Calculated properties

At the r2SCAN+rVV10 level, Ag2InSnS4 (Pmn21) shows a V_zz(Ag) of 2.62 ×10²¹ V/m², an EFG asymmetry parameter η at the Ag site of 0.33, a V_zz(In) of 1.92 ×10²¹ V/m², an EFG asymmetry parameter η at the In site of 0.09, an In quadrupolar coupling constant C_Q (absolute value) of 35.7 MHz and a highest In NQR frequency of 5.95 MHz.

At the r2SCAN+rVV10 level, Eu3InP3 (No. 62) shows a B_0 of 50 GPa.